Computed values

- TaMo2S3Se3 in P3m1: optB88-vdW cell volume 182.0 Å³, number of formula units Z 1
- hcp Ta in P63/mmc: revTPSS cell volume 36.40 Å³, number of atoms in the cell 2, volume per atom 18.20 Å³
- Cs2Cd2Br5Cl in I4/mmm: LAK cell volume 683.3 Å³, number of formula units Z 2, volume per atom 34.17 Å³
- YTlSe2 in R-3m: SevenNet-0 (machine-learned potential) cell volume (hexagonal axes, Z = 3) 355.6 Å³
- Ti4CuAl3 in R3m: PET-OMAD-S (machine-learned potential) cell volume (hexagonal axes, Z = 3) 375.2 Å³
- Cu2RuO4 in P41: r²SCAN cell volume 300.7 Å³, number of formula units Z 4
- Li2SnI4 in C2/m: r²SCAN cell volume 524.4 Å³, number of atoms in the cell 14
- MoSiC2 in P-4m2: TPSS cell volume 47.11 Å³, number of formula units Z 1, volume per atom 11.78 Å³
- La32PN31 in Pm-3m: r²SCAN cell volume (64 atoms) 1212 Å³
- SrCa2AgN in P4/mmm: r²SCAN cell volume (Z = 1) 124.0 Å³
- Li8Nb8WMo9B54 in P31m: r²SCAN cell volume 695.2 Å³, number of atoms in the cell 80
- TiSiO4 in F-43m: rigid-ion Morse (force field) cell volume (Z = 4) 480.5 Å³
- chalcopyrite ZnSiAs2: HSE cell volume (Z = 4) 346.6 Å³
- Lu3PdNi2 in P4/mmm: GGA-PBEsol cell volume (6 atoms) 107.6 Å³, volume per atom 17.93 Å³
- Na2Cd2PSb in Cm: PET-OMat-S (machine-learned potential) cell volume (12 atoms) 307.9 Å³, volume per atom 25.66 Å³
- MgCrBr6 in R-3: GGA-PBEsol cell volume (hexagonal axes) 596.0 Å³, number of formula units Z 3
- SiTeS in I2_12_12_1: r²SCAN cell volume (Z = 4) 344.9 Å³
- TlSe-type InGaSe2: r2SCAN+D3(BJ)-ATM cell volume 404.4 Å³, number of formula units Z 4
- WMoNiAl in F-43m: PET-OMat-S (machine-learned potential) cell volume 230.3 Å³, number of atoms in the cell 16
- WMoN2 in Pnnm: GGA-PBE (remark: doubtful: the cells may differ in a second way, such as a distortion that only some of them made, so their differences needn't come from the stated change) cell volume 81.03 Å³, number of formula units Z 2, volume per atom 10.13 Å³
- Sn2SO5 in C2/m: SCAN cell volume 461.8 Å³, number of atoms in the cell 32
- Ta2Mo in P4/mmm: mBEEF cell volume 99.19 Å³, number of atoms in the cell 6
- InSc4AlSb6 in Cm: PET-OMAD-S (machine-learned potential) cell volume 808.0 Å³, number of formula units Z 2
- delta-ZrH2 in Fm-3m: r²SCAN cell volume (Z = 4) 110.5 Å³
- Hf5TaN6 in C2/m: r²SCAN cell volume (24 atoms) 274.1 Å³, volume per atom 11.42 Å³
- CsRbAg2Se2 in P4mm: OFR2 cell volume 171.0 Å³, number of formula units Z 1, volume per atom 28.49 Å³
- Li2MnCl4 in I-4: HSE cell volume (14 atoms) 345.3 Å³
- B2 YIr: LDA cell volume 37.69 Å³, number of atoms in the cell 2
- Fe3Co2Pt6Ni in Amm2: EAM (force field) cell volume (Z = 2) 307.2 Å³, volume per atom 12.80 Å³
- UGa3 in P4/mmm: HSE (remark: not the ground state) cell volume (4 atoms) 78.49 Å³
- L12 CrPd3: r²SCAN cell volume 59.07 Å³, number of atoms in the cell 4
- SrPd2Al3 in P6/mmm: r²SCAN cell volume 113.1 Å³, number of atoms in the cell 6, volume per atom 18.85 Å³